Calculated properties

Ca6Sn2ON (Fm-3m)
functional: r2SCAN
2p orbital population per N atom (occupied states): 4.9
occupied N 2p band centre relative to E_F: -1.54 eV

Ba2ZnAl2 (Immm)
functional: r2SCAN
5p orbital population per Ba atom (occupied states): 6.0
occupied Ba 5p band centre relative to E_F: -14.15 eV
3d orbital population per Zn atom (occupied states): 9.9
occupied Zn 3d band centre relative to E_F: -7.35 eV
3p orbital population per Al atom (occupied states): 3.1
occupied Al 3p band centre relative to E_F: -1.67 eV